DFT results

NiGa2O4 (Imma) / r2SCAN+U / band-gap shift per unit pressure 21.2 meV/GPa / calculated band gap volume deformation potential -4.08 eV / calculated dE_g^dir/d ln V -4.27 eV / volume dependence of the magnetic moment, ∂ln m/∂ln V 0.04 / bulk modulus (K) 192 GPa
ordered GaSb0.5P0.5 (I-42d, no. 122), Sb self-interstitial (Sb_i) / hybrid DFT (HSE06) / charge-state transition level (+/0) referenced to the VBM 0.64 eV / charge-state transition level (+/0) under the CBM 0.96 eV
Nb3Fe2CoC (Fd-3m) / DFT (r2SCAN) / density 8.06 g/cm3 / energy above the lowest-energy combination of other phases 55 meV per atom / cohesive energy 6.12 eV per atom / total density of states (TDOS) at E_F 0.63 per eV per atom
MgMnV4O12 (P1, no. 1) / r2SCAN+U / net spin moment 0.28 μB per atom
Sc4Rh2PtZn (R-3m, no. 166) / DFT (r2SCAN) / plasma energy 4.72 eV / rms band velocity at the Fermi level 5.84 ×10⁵ m/s / λ × ρ_0 13.4 ×10⁻¹⁶ Ω m² / lowest plasma frequency ω_p 4.63 eV / ω_p,max 4.76 eV / best-axis ρλ 13.3 ×10⁻¹⁶ Ω m²
Fr3Be2F8 (R-3m, no. 166) / DFT (r2SCAN) / mean-field critical temperature 80 K / Curie-Weiss temperature θ_CW 80 K
BaZr(BO3)2 (R-3) / DFT (r2SCAN) / average Bader volume per Ba atom 24.6 Å3 / average Bader volume per Zr atom 10.0 Å3 / average Bader volume per B atom 1.6 Å3 / average Bader volume per O atom 15.6 Å3
defect chalcopyrite zinc aluminum selenide, 300 K / DFT (r2SCAN) / Λ_median of heat-carrying phonons 120 nm / median v_g (heat carriers) 2.4 km s⁻¹ / κ-weighted median phonon relaxation time 47 ps
MgV2F6 (C2/m, no. 12), temperature: 300 / hybrid DFT (HSE06) (remark: without scattering by spins) / BTE-calculated κ_latt in the direction of easiest heat flow at 300 K (DFT-HSE06) 19.02 W m-1 K-1 / isotropic average of κ_l at 300 K in the absence of isotopic disorder (HSE06 Boltzmann transport calculation) 12.56 W m-1 K-1 / lattice contribution to the a-axis thermal conductivity at 300 K (HSE06 + BTE) 10.95 W m-1 K-1 / lattice thermal conductivity κ_b at 300 K from HSE06 BTE calculations 19.02 W m-1 K-1 / HSE06 lattice thermal conductivity κ_lat in the c direction at 300 K from the phonon Boltzmann equation 7.69 W m-1 K-1
YNi3Ga2 (P6/mmm) / DFT (r2SCAN) / percentage change in lattice constant a for a volume change of 1% 0.38 / Δc/c (%) per 1% ΔV/V 0.24
ordered Cs2N3Br0.5Cl0.5 (Cmmm, no. 65) / DFT (r2SCAN) / E_f -0.88 eV per atom
TiTaCo (Fddd) / DFT (r2SCAN) / DOS at the Fermi level 0.96 per eV per atom
Nb2NiSeS4 (Cmcm, no. 63) / r2SCAN+rVV10 / minimum nickel–sulfur bond distance d_min 2.19 Å / minimum nickel–selenium bond distance d_min 2.35 Å / minimum niobium–sulfur bond distance d_min 2.43 Å
K3Ce2YSe6 (C2/m, no. 12) / r2SCAN+rVV10 shifted to the HSE06 gap / direct absorption onset at α = 1 μm⁻¹ 3.21 eV / calculated absorption onset relative to the band gap 0.27 eV / direct absorption onset at α = 10 μm⁻¹ 5.13 eV / direct optical absorption coefficient α at λ = 589 nm 0.00 per μm / ideal solar cell efficiency for a 0.5 μm thick absorber with direct absorption only 1.7 %
BaY2Se4 (Pnma, no. 62), 600 K / r2SCAN+rVV10 / κ_L along a 1.0 W m-1 K-1 / b-axis lattice thermal conductivity 2.0 W m-1 K-1 / κ_L,c 1.1 W m-1 K-1
NiCu4(110) surface (I4/m, no. 87), 11.9-Å-thick slab / r2SCAN+rVV10 / vacuum work function 4.48 eV
CaIrZnGa (Amm2, no. 38) / DFT (r2SCAN) / mean Bader effective charge Q_B of Ca 1.39 e / mean Bader effective charge Q_B of Ir -1.54 e / mean Bader effective charge Q_B of Zn 0.03 e / mean Bader effective charge Q_B of Ga 0.11 e
CsBa2(N3)5 (Pnma, no. 62) / DFT (r2SCAN) / average electron effective mass 1.20 m_e
GeRuO4 (I41md, no. 109) / hybrid DFT (HSE06) / HSE06 mean altermagnetic band splitting 0.112 eV
Ta2Ni3S8 (Pbam, no. 55), interstitial H (H_i) / hybrid DFT (HSE06) (remark: further charges may be stable) / charge-state transition level (+/0) referenced to the VBM 0.78 eV / charge-state transition level (+/0) under the CBM 0.31 eV
Zr3NiRhCuAl3 (P-6) / DFT (r2SCAN) / absolute value of eQV_zz/h at the nickel nucleus 9.78 MHz / highest-frequency Ni NQR line 4.89 MHz / V_zz(Rh) 19.5 ×10²¹ V/m² / η_Q(Rh) 0.00 / V_zz(Cu) 1.79 ×10²¹ V/m² / η_Q(Cu) 0.00
BaH2TeO2F4 (Pmn21, no. 31) / DFT (r2SCAN) / bulk modulus B_0 38 GPa
Ge0.5Sn0.5 (Fd-3m), random alloy / hybrid DFT (HSE06) / calculated fundamental gap including spin–orbit effects 0.00 eV / calculated E_g bowing factor 1.69 eV
zinc tetraborate (Cmcm, no. 63) / DFT (r2SCAN) / average on-site force constant of Zn 167 N/m / average on-site force constant of B 504 N/m / average on-site force constant of O 429 N/m